With r2SCAN with spin–orbit coupling, we obtain for p-type conduction in ScSb3S6 in P21/m, No. 11 (remark: The undoped crystal's own electrons and holes change the coefficient by 10 μV/K or more up to 10¹⁸ per cm³ at 900 K, and the second set's often at heavier doping and lower temperature too. Those values hang on the gap, and on giving electrons and holes the same relaxation time. r2SCAN usually makes a gap too narrow. HSE06 gives these bands a gap of 1.38 eV) a Seebeck coefficient at 300 K (doping 1e+18 per cm³) of 522 μV/K, a Seebeck coefficient at 300 K (doping 1e+19 per cm³) of 325 μV/K and a Seebeck coefficient at 300 K (doping 1e+20 per cm³) of 140 μV/K.

Calculations on p-type conduction in ZnLaSbO in P4/nmm, No. 129 with HSE06 with spin–orbit coupling yield a Seebeck coefficient at 300 K (doping 1e+18 per cm³) of 395 μV/K, a Seebeck coefficient at 300 K (doping 1e+19 per cm³) of 210 μV/K, a Seebeck coefficient at 300 K (doping 1e+20 per cm³) of 89 μV/K and a Seebeck coefficient at 300 K (doping 1e+21 per cm³) of 36 μV/K.

Calculations on p-type conduction in HgC4N2H4Br2 in C2/m, No. 12 with r2SCAN with spin–orbit coupling yield a Seebeck coefficient at 300 K (doping 1e+18 per cm³) of 646 μV/K, a Seebeck coefficient at 300 K (doping 1e+19 per cm³) of 449 μV/K, a Seebeck coefficient at 300 K (doping 1e+20 per cm³) of 254 μV/K and a Seebeck coefficient at 300 K (doping 1e+21 per cm³) of 70 μV/K.

With HSE06 with spin–orbit coupling, we obtain for electrons in zircon-type ScAsO4 in I41/amd a Seebeck coefficient at 300 K (doping 1e+18 per cm³) of -414 μV/K, a Seebeck coefficient at 300 K (doping 1e+19 per cm³) of -222 μV/K, a Seebeck coefficient at 300 K (doping 1e+20 per cm³) of -75 μV/K and a Seebeck coefficient at 300 K (doping 1e+21 per cm³) of -41 μV/K.

Calculations on p-type conduction in ilmenite-type silver bismuthate with r2SCAN with spin–orbit coupling (remark: The undoped crystal's own electrons and holes change the coefficient by 10 μV/K or more up to 10²¹ per cm³ at 300 K, up to 10²¹ at 600 K and up to 10²¹ at 900 K, and the second set's often at heavier doping and lower temperature too. Those values, of which some even have their sign reversed, hang on the overlap, and on giving electrons and holes the same relaxation time. r2SCAN can close a real gap. HSE06 gives these bands no gap) yield a Seebeck coefficient at 300 K (doping 1e+18 per cm³) of -20 μV/K, a Seebeck coefficient at 300 K (doping 1e+19 per cm³) of -19 μV/K, a Seebeck coefficient at 300 K (doping 1e+20 per cm³) of -9 μV/K and a Seebeck coefficient at 300 K (doping 1e+21 per cm³) of 56 μV/K.

With HSE06 with spin–orbit coupling, we obtain for holes in CaAu2GeSe4 in I222 a Seebeck coefficient at 300 K (doping 1e+18 per cm³) of 438 μV/K, a Seebeck coefficient at 300 K (doping 1e+19 per cm³) of 244 μV/K, a Seebeck coefficient at 300 K (doping 1e+20 per cm³) of 83 μV/K and a Seebeck coefficient at 300 K (doping 1e+21 per cm³) of 16 μV/K.

With HSE06 with spin–orbit coupling, we obtain for p-type conduction in CaSb2F12 in P-1, No. 2 (remark: The holes are so heavy that they may hop rather than move in bands, which the calculation assumes) a Seebeck coefficient at 300 K (doping 1e+18 per cm³) of 863 μV/K, a Seebeck coefficient at 300 K (doping 1e+19 per cm³) of 665 μV/K, a Seebeck coefficient at 300 K (doping 1e+20 per cm³) of 466 μV/K and a Seebeck coefficient at 300 K (doping 1e+21 per cm³) of 268 μV/K.

With r2SCAN with spin–orbit coupling, we obtain for electron transport in B2AsP in I-42d, No. 122 a Seebeck coefficient at 300 K (doping 1e+18 per cm³) of -475 μV/K, a Seebeck coefficient at 300 K (doping 1e+19 per cm³) of -286 μV/K, a Seebeck coefficient at 300 K (doping 1e+20 per cm³) of -137 μV/K and a Seebeck coefficient at 300 K (doping 1e+21 per cm³) of -40 μV/K.

With HSE06 with spin–orbit coupling, we obtain for p-type conduction in Bi2Ca2Sr2O in I4/mmm, No. 139 a Seebeck coefficient at 300 K (doping 1e+18 per cm³) of 354 μV/K, a Seebeck coefficient at 300 K (doping 1e+19 per cm³) of 180 μV/K and a Seebeck coefficient at 300 K (doping 1e+20 per cm³) of 71 μV/K.

With r2SCAN with spin–orbit coupling, we obtain for p-type conduction in AlZnLa3S7 in P63, No. 173 a Seebeck coefficient at 300 K (doping 1e+18 per cm³) of 550 μV/K, a Seebeck coefficient at 300 K (doping 1e+19 per cm³) of 355 μV/K, a Seebeck coefficient at 300 K (doping 1e+20 per cm³) of 179 μV/K and a Seebeck coefficient at 300 K (doping 1e+21 per cm³) of 64 μV/K.

With r2SCAN with spin–orbit coupling, we obtain for electrons in HfZrSeS5 in Pm (remark: The undoped crystal's own electrons and holes change the coefficient by 10 μV/K or more up to 10¹⁸ per cm³ at 900 K, and the second set's often at heavier doping and lower temperature too. Those values hang on the gap, and on giving electrons and holes the same relaxation time. r2SCAN usually makes a gap too narrow. HSE06 gives these bands a gap of 1.76 eV) a Seebeck coefficient at 300 K (doping 1e+18 per cm³) of -566 μV/K, a Seebeck coefficient at 300 K (doping 1e+19 per cm³) of -370 μV/K, a Seebeck coefficient at 300 K (doping 1e+20 per cm³) of -187 μV/K and a Seebeck coefficient at 300 K (doping 1e+21 per cm³) of -51 μV/K.

With r2SCAN with spin–orbit coupling, we obtain for electrons in InNbO4 in C2/m a Seebeck coefficient at 300 K (doping 1e+18 per cm³) of -722 μV/K, a Seebeck coefficient at 300 K (doping 1e+19 per cm³) of -523 μV/K, a Seebeck coefficient at 300 K (doping 1e+20 per cm³) of -326 μV/K and a Seebeck coefficient at 300 K (doping 1e+21 per cm³) of -137 μV/K.

With HSE06 with spin–orbit coupling, we obtain for electron transport in AsTeSe2 in P1, No. 1 a Seebeck coefficient at 300 K (doping 1e+18 per cm³) of -524 μV/K, a Seebeck coefficient at 300 K (doping 1e+19 per cm³) of -328 μV/K, a Seebeck coefficient at 300 K (doping 1e+20 per cm³) of -150 μV/K and a Seebeck coefficient at 300 K (doping 1e+21 per cm³) of -49 μV/K.

With HSE06 with spin–orbit coupling, we obtain for p-type conduction in Mg2PO4Cl in Pna21, No. 33 (remark: The holes are so heavy that they may hop rather than move in bands, which the calculation assumes) a Seebeck coefficient at 300 K (doping 1e+18 per cm³) of 823 μV/K, a Seebeck coefficient at 300 K (doping 1e+19 per cm³) of 624 μV/K, a Seebeck coefficient at 300 K (doping 1e+20 per cm³) of 426 μV/K and a Seebeck coefficient at 300 K (doping 1e+21 per cm³) of 227 μV/K.

With r2SCAN with spin–orbit coupling, we obtain for holes in MgTa2O6 in Pbcn a Seebeck coefficient at 300 K (doping 1e+18 per cm³) of 720 μV/K, a Seebeck coefficient at 300 K (doping 1e+19 per cm³) of 522 μV/K, a Seebeck coefficient at 300 K (doping 1e+20 per cm³) of 329 μV/K and a Seebeck coefficient at 300 K (doping 1e+21 per cm³) of 165 μV/K.

Calculations on electrons in Cd2TeSe in P-4m2 with HSE06 with spin–orbit coupling yield a Seebeck coefficient at 300 K (doping 1e+18 per cm³) of -209 μV/K and a Seebeck coefficient at 300 K (doping 1e+19 per cm³) of -70 μV/K.

Calculations on electrons in AgSn2As3 in Cc with HSE06 with spin–orbit coupling yield a Seebeck coefficient at 300 K (doping 1e+18 per cm³) of -78 μV/K, a Seebeck coefficient at 300 K (doping 1e+19 per cm³) of -75 μV/K and a Seebeck coefficient at 300 K (doping 1e+20 per cm³) of -53 μV/K.

With r2SCAN with spin–orbit coupling, we obtain for electrons in zinc-blende CdS in F-43m a Seebeck coefficient at 300 K (doping 1e+18 per cm³) of -259 μV/K, a Seebeck coefficient at 300 K (doping 1e+19 per cm³) of -98 μV/K and a Seebeck coefficient at 300 K (doping 1e+20 per cm³) of -27 μV/K.

With HSE06 with spin–orbit coupling, we obtain for electron transport in perovskite strontium hafnium sulfide in Pnma, No. 62 a Seebeck coefficient at 300 K (doping 1e+18 per cm³) of -488 μV/K, a Seebeck coefficient at 300 K (doping 1e+19 per cm³) of -306 μV/K, a Seebeck coefficient at 300 K (doping 1e+20 per cm³) of -169 μV/K and a Seebeck coefficient at 300 K (doping 1e+21 per cm³) of -45 μV/K.

Calculations on p-type conduction in γ-zinc chloride with r2SCAN with spin–orbit coupling yield a Seebeck coefficient at 300 K (doping 1e+18 per cm³) of 674 μV/K, a Seebeck coefficient at 300 K (doping 1e+19 per cm³) of 476 μV/K, a Seebeck coefficient at 300 K (doping 1e+20 per cm³) of 287 μV/K and a Seebeck coefficient at 300 K (doping 1e+21 per cm³) of 130 μV/K.

Calculations on electrons in Sr2CuZn2P3 in P63/mmc with HSE06 with spin–orbit coupling yield a Seebeck coefficient at 300 K (doping 1e+18 per cm³) of -520 μV/K, a Seebeck coefficient at 300 K (doping 1e+19 per cm³) of -325 μV/K, a Seebeck coefficient at 300 K (doping 1e+20 per cm³) of -157 μV/K and a Seebeck coefficient at 300 K (doping 1e+21 per cm³) of -58 μV/K.

Calculations on p-type conduction in CdCu2GeTe3Se in Cm, No. 8 with HSE06 with spin–orbit coupling yield a Seebeck coefficient at 300 K (doping 1e+18 per cm³) of 398 μV/K, a Seebeck coefficient at 300 K (doping 1e+19 per cm³) of 214 μV/K, a Seebeck coefficient at 300 K (doping 1e+20 per cm³) of 89 μV/K and a Seebeck coefficient at 300 K (doping 1e+21 per cm³) of 31 μV/K.

With r2SCAN with spin–orbit coupling, we obtain for p-type conduction in ZrTeO5 in C2/c, No. 15 a Seebeck coefficient at 300 K (doping 1e+18 per cm³) of 595 μV/K, a Seebeck coefficient at 300 K (doping 1e+19 per cm³) of 398 μV/K, a Seebeck coefficient at 300 K (doping 1e+20 per cm³) of 208 μV/K and a Seebeck coefficient at 300 K (doping 1e+21 per cm³) of 66 μV/K.

Calculations on p-type conduction in SnSrS2 in Cm, No. 8 with HSE06 with spin–orbit coupling yield a Seebeck coefficient at 300 K (doping 1e+18 per cm³) of 352 μV/K, a Seebeck coefficient at 300 K (doping 1e+19 per cm³) of 162 μV/K and a Seebeck coefficient at 300 K (doping 1e+20 per cm³) of 50 μV/K.